Simulation summary

Q: What does HSE give for the cesium rubidium protactinium bromide CsRbPaBr6 (space group P-31c)?
A: The computed smallest valence-to-conduction band separation at the same k-point is 3.38 eV.

Q: What does HSE give for NbHfEuNaO6 (space group F-43m)?
A: The computed smallest valence-to-conduction band separation at the same k-point is 1.57 eV.

Q: What does r2SCAN+rVV10 give for In2AsP (space group P-4m2)?
A: The computed smallest valence-to-conduction band separation at the same k-point is 0.57 eV.

Task: estimate the HSE result for SnGe6Te8 (space group R-3).
Answer: computed smallest valence-to-conduction band separation at the same k-point 0.50 eV, computed electronic band gap Eg with SOC included 0.23 eV and computed smallest same-k valence-to-conduction gap with SOC 0.46 eV

Task: estimate the HSE result for quadruple perovskite Cr4Cu3BiO12 (space group Im-3).
Answer: computed smallest valence-to-conduction band separation at the same k-point 1.59 eV and computed electronic band gap Eg with SOC included 1.56 eV

Q: What does r2SCAN+rVV10 give for Ra3SrSe4 (space group Cmmm)?
A: The computed smallest valence-to-conduction band separation at the same k-point is 2.48 eV and the computed electronic band gap Eg with SOC included is 2.24 eV.

Task: estimate the HSE result for KDySe2O8 (space group P-3) (remark: 4f levels left out).
Answer: computed smallest valence-to-conduction band separation at the same k-point 6.09 eV

Task: estimate the HSE result for LiIrTl2H6 (space group P-3m1).
Answer: computed smallest valence-to-conduction band separation at the same k-point 3.20 eV, computed electronic band gap Eg with SOC included 2.46 eV and computed smallest same-k valence-to-conduction gap with SOC 3.11 eV

Task: estimate the r²SCAN result for the cesium beryllium uranium nitride CsBeUN3 (space group P21/m).
Answer: computed smallest valence-to-conduction band separation at the same k-point 1.61 eV and computed electronic band gap Eg with SOC included 1.33 eV

Q: What does HSE give for the gadolinium scandium oxide GdScO3 (space group R-3c)?
A: The computed smallest valence-to-conduction band separation at the same k-point is 5.47 eV.

Q: What does HSE give for GdRb3Br2Cl4 (space group C2)?
A: The computed smallest valence-to-conduction band separation at the same k-point is 5.84 eV.

Q: What does HSE give for AlSiCN (space group Pmn21)?
A: The computed smallest valence-to-conduction band separation at the same k-point is 4.78 eV, the mass density is 3.25 g/cm³ and the formation energy ΔEcp relative to the most competing phases is 49 meV/atom.